Computed values

At the r2SCAN with HSE06 band edges level, a Pb/InGaAs2 (110) stack (remark: this method failed a lab check: a barrier's change between two contacts on one III–V crystal; this method failed a lab check: a barrier's change between two nitrides or other such compounds on Si or Ge) shows an electron barrier height of 0.184 eV and a hole barrier height of 0.335 eV. At the r2SCAN level, La3Ir2B2N3 (I4/mmm, tetragonal) shows a formation energy per atom of -1.30 eV atom⁻¹. At the PBEsol level, Ta6ZnAu (P4/mmm, tetragonal) shows a volume of 17.0 Å³/atom. At the r2SCAN level, SrMgIn2Ga2 (P-3m1, trigonal) shows an EFG Vzz (Ga) of 3.28 ×10²¹ V/m², a (Vxx − Vyy)/Vzz at the Ga site of 0.00, a Ga quadrupolar coupling magnitude of 13.5 MHz and a max. NQR freq. (Ga) of 6.77 MHz. At the r2SCAN level, Mg2Au2Al3 (C2/m, monoclinic) shows a N(EF) of 0.29 per eV per atom. At the r2SCAN+U level, Ni4TiO6 (101) (Fddd, orthorhombic) shows a surface energy of 1.24 J/m^2. At the TM level, ScFeGa5 (P4/mmm, tetragonal) shows a density of states within about 0.2 eV of the Fermi energy of 0.430 states/eV per atom. At the r2SCAN level, a disordered solid solution of NbxV1−xAs2 (x = 0.75) (C2/m, monoclinic) shows a volume of 17.7 Å³/atom. According to PBEsol, PdNiGe (P4/nmm, tetragonal) (uniaxial [110] strain of +1%) has a minimum optical phonon frequency ω_min at the Γ point (imaginary modes negative) of 97.17 1/cm. At the r2SCAN level, Li4Th3Si4 (Immm) shows an electronic density of states N(EF) with SO coupling of 0.37 per eV per atom. At the DD-RSH-CAM level, a Cd dopant on a C site (Cd_C) in 4H-carborundum (P63mc, hexagonal) (Wyckoff site 2b, x = 1/3, y = 2/3, z = 0.44) (remark: further charges may be stable) shows a zero-phonon line for electron capture in charge state +2 of 1.74 eV, a reorganisation energy λ for electron capture by a centre of charge +2 of 0.24 eV, a mean energy of the phonons coupled to electron capture by a center of charge +2 of 76 meV, a lower bound to the Huang-Rhys S factor for electron capture at a centre in charge state +2 of 3.1, a classical barrier height Eb for radiationless electron capture at defect charge +2 of 2.38 eV and a peak emission energy Eem for electron capture at charge +2 (if radiative) of 1.50 eV. At the r2SCAN+rVV10 level, the Sn (110) [I41/amd]/CuGaS2 (110) [I-42d] interface (remark: this method failed a lab check: work of separation) shows a work of separation (WoS) of 0.777 J/m^2. According to r2SCAN, Sc5Ru4Zn (P4/mmm, tetragonal) has a ρ × λ (worst axis) of 11.7 ×10⁻¹⁶ Ω m². According to r2SCAN+D3, Ba2BiInS5 (Cmc21, orthorhombic) has a formation energy per atom of -1.52 eV atom⁻¹. According to r2SCAN, LaMgRh2Ga2 (P-3m1, trigonal) has an imaginary part of the interband dielectric function at 3 eV of 9.4 and an imaginary part of the interband dielectric function at 5 eV of 6.6. According to r2SCAN, MgHf (Pmmn, orthorhombic) has a volume-normalized absorption cross section of a small nanosphere in water (400–700 nm) of 13 μm²/μm³ and a volume-normalized absorption cross section of a small nanosphere in water (700–1350 nm) of 4.2 μm²/μm³. According to r2SCAN, V2WCr (Immm, orthorhombic) has a per-atom electron population of the occupied V(3d) states of 3.9, a vanadium 3d band centre (filled states only, Fermi level at zero) of -1.53 eV, a per-atom electron population of the occupied W(5d) states of 5.0, a tungsten 5d band centre (filled states only, Fermi level at zero) of -2.45 eV, a per-atom electron population of the occupied Cr(3d) states of 5.2 and a chromium 3d band centre (filled states only, Fermi level at zero) of -1.69 eV. At the r2SCAN+rVV10 level, C36H24Cl4N2O8 (P-1) shows a hull distance of 258 meV/atom, a cohesive energy (E_coh) of 5.25 eV atom⁻¹ and a mass density of 1.63 g/cm3. At the r2SCAN+rVV10 level, C38H22Br2N2O6Zn (P-1, triclinic) shows a per-atom electron population of the occupied N(2p) states of 3.6, an occupied N 2p band centre relative to the VBM of -4.59 eV, a per-atom electron population of the occupied H(1s) states of 0.7, an occupied H 1s band centre relative to the VBM of -6.08 eV, a per-atom electron population of the occupied Zn(3d) states of 10 and an occupied Zn 3d band centre relative to the VBM of -4.20 eV. At the r2SCAN level, IrPdIn2 (Fm-3m, cubic) shows an average Ir Bader charge of -1.13 e, an average Pd Bader charge of -0.45 e and an average In Bader charge of 0.79 e. At the r2SCAN level, Ca2MnRh4As3 (P-4m2, tetragonal) shows a free-carrier plasma frequency of 2.31 eV, a square root of the mean-square Fermi velocity of 2.88 ×10⁵ m/s, an electrical resistivity times electron MFP of 29.5 ×10⁻¹⁶ Ω m², a lowest Drude plasma frequency of 1.41 eV, a maximum plasma frequency of 2.65 eV and a best-axis ρλ of 22.6 ×10⁻¹⁶ Ω m². According to r2SCAN with spin–orbit coupling, monazite-type lanthanum orthoarsenate (P21/c, monoclinic) has a bandgap (r2SCAN, SOC included) of 5.14 eV. At the r2SCAN, against HSE06's band edges level, a La dopant on a Ru site (La_Ru) in Ru2SeS3 (P21, monoclinic) shows a deepest defect level measured from the nearest band edge of 0.69 eV. At the LDA level, KNaTl2I4 (P2/m, monoclinic) (uniaxial [100] strain of -3%) shows a strain energy Es of 1.340 meV/atom and a uniaxial stress (+ tensile, − compressive) of -0.362 GPa.